| crystal | symmetry | system | lab value | method | result |
|---|---|---|---|---|---|
| AgIn₂ with Au substituted for 2 of the 8 Ag atoms and Ga for 2 of the 16 In atoms | - | - | - | DFT (r2SCAN) | relative formation volume -3.85 %; formation energy relative to the pure elements -0.0629 eV/atom; E_hull (compound itself excluded from the hull) 0.046 eV/atom |
| Cr₂GeC MAX phase | - | double counting: fixed, bands: pbesol, kelvin: 600 | Cr2GeC (Cr2AlC type, P63/mmc): band gap = 0 eV (a metal, no gap), Sommerfeld coefficient = 26.12 mJ/(mol K²) (specific heat) | PBEsol+DMFT at 600 K with a fixed double counting, paramagnetic | DMFT spectral gap in the paramagnetic state 0.0 eV; ratio of the DMFT effective mass to the band mass 1.80; Sommerfeld coefficient γ per formula unit from DMFT 17.4 mJ/(mol K²); largest long-lived local moment along one axis in paramagnetic DMFT 0.70 Bohr magnetons; largest unscreened (instantaneous) local moment along one axis within DMFT 2.10 Bohr magnetons |
| Ba2Ag3InGe4 | P-4m2 | - | - | DFT (r2SCAN) | energy above the convex hull 53 meV per atom; cohesive energy 3.41 eV atom⁻¹; density of states at the Fermi level 0.35 per eV per atom; bare electronic specific heat coefficient γ 8.3 mJ/(mol K²); density ρ 7.02 g cm⁻³ |
| Sr₃Cr₂O₈ (strontium chromium oxide) | C2, No. 5 | (100) facet, 12.9 Å thick film | - | PBEsol+DMFT | electronic specific heat coefficient C_el/T 79.26 mJ/(mol K²) |
| Ti₃GaC₂ MAX phase | - | - | - | DFT (r2SCAN) | heat capacity at constant volume (50 K) 13.8 J/(mol K); heat capacity at constant volume (100 K) 42.6 J/(mol K); heat capacity at constant volume (200 K) 88.2 J/(mol K); heat capacity at constant volume (298 K) 112.8 J/(mol K); heat capacity at constant volume (600 K) 138.0 J/(mol K); heat capacity at constant volume (1000 K) 145.2 J/(mol K) |
| Y-Ir-Zn compound Y₆Ir₅Zn | Immm, No. 71 | - | - | DFT (r2SCAN) | energy above the convex hull 49 meV per atom; cohesive energy 5.95 eV atom⁻¹; density of states at the Fermi level 0.46 per eV per atom; bare electronic specific heat coefficient γ 13.0 mJ/(mol K²); density ρ 10.65 g cm⁻³; E_form (SOC) -0.783 eV atom⁻¹ |
| Zr2Mn5AlB2 | P4/mbm | - | - | DFT (r2SCAN) | energy above the convex hull 102 meV per atom; cohesive energy 4.70 eV atom⁻¹; density of states at the Fermi level 0.53 per eV per atom; bare electronic specific heat coefficient γ 12.4 mJ/(mol K²); density ρ 6.56 g cm⁻³ |
| hcp Pd | P6₃/mmc, No. 194 | - | Pd (Fm-3m): standard entropy = 8.9 cal/(mol K) (298 K) | DFT (r2SCAN) | entropy (298.15 K) 38.99 J/(mol K) |
| LiGdHfO4 | Pnma | - | - | PET-OMat, harmonic, on a structure that the potential relaxed and DFT didn't | upper-to-lower edge frequency ratio of the lowest phonon band gap (machine-learning potential, 1 if no gap) 1; zero-point energy from a machine-learned potential 62.0 meV per atom; vibrational entropy at 298 K by a learned potential 142.8 J/(mol K) |
| Ba-Sn compound Ba₃Sn₁₃ | Amm2, No. 38 | - | - | DFT (r2SCAN) | energy above the convex hull 108 meV per atom; cohesive energy 3.31 eV atom⁻¹; density of states at the Fermi level 0.47 per eV per atom; bare electronic specific heat coefficient γ 17.9 mJ/(mol K²); density ρ 6.37 g cm⁻³; E_form (SOC) -0.284 eV atom⁻¹ |
| AgIn2Te3 | Imm2 | - | - | r2SCAN+rVV10 | energy above the convex hull 100 meV per atom; cohesive energy 2.93 eV atom⁻¹; density of states at the Fermi level 0.23 per eV per atom; bare electronic specific heat coefficient γ 3.30 mJ/(mol K²); density ρ 5.87 g cm⁻³; E_form (SOC) -0.258 eV atom⁻¹ |
| Sr₁₀FeRu₄O₂₀ (strontium iron ruthenium oxide) | I4/m, No. 87 | - | - | r2SCAN+U | heat capacity at constant volume (50 K) 140 J/(mol K); heat capacity at constant volume (100 K) 368 J/(mol K); heat capacity at constant volume (200 K) 620 J/(mol K); heat capacity at constant volume (298 K) 728 J/(mol K); heat capacity at constant volume (600 K) 830 J/(mol K); heat capacity at constant volume (1000 K) 858 J/(mol K) |